Simulation summary

r2SCAN+rVV10 predicts that AuSb2O6 (C2/m) has a unit cell volume of 233.3 Å³ and a number of formula units Z of 2. DFT (LDA) gives yttrium niobate (P-4m2) a volume of the unit cell of 65.15 Å³ and a number of atoms in the cell of 6. PET-OMat-S (machine-learned potential) gives CsCl-type lanthanum antimonide a volume of the unit cell (Z = 1) of 62.57 Å³ and a volume per atom of 31.28 Å³. rev-vdW-DF2 gives PbSb2O6-type CaSb2O6 (P-31m) a unit-cell volume of 121.7 Å³, a number of atoms in the cell of 9 and a volume per atom of 13.52 Å³. r2SCAN+rVV10 gives calcium arsenate (P2_1/c) a unit cell volume (Z = 4) of 754.5 Å³. DFT (PBEsol) gives In4GaP3As2 (R3m) a unit-cell volume (hexagonal axes) of 763.3 Å³, a number of formula units Z of 3 and a volume per atom of 25.44 Å³. DFT (PBEsol) predicts that Tl2CuCl2Br2 (I4/mmm) has a cell volume (Z = 2) of 364.2 Å³. hybrid DFT (HSE06) gives Mg2Si2PAs3 (C2) a volume of the unit cell (16 atoms) of 362.1 Å³. DFT (r2SCAN) gives PdB (Cmcm) a unit cell volume (Z = 4) of 83.44 Å³ and a volume per atom of 10.43 Å³. DFT (PBE) gives Be2Pt (I4/mmm) a cell volume V (6 atoms) of 63.30 Å³ and a volume per atom of 10.55 Å³. DFT (r2SCAN) predicts that TiFe (Pm-3m) has a unit-cell volume (2 atoms) of 25.39 Å³ and a volume per atom of 12.69 Å³. DFT (r2SCAN) gives potassium calcium bromide (Pnma) a unit cell volume of 666.8 Å³, a number of formula units Z of 4 and a volume per atom of 33.34 Å³.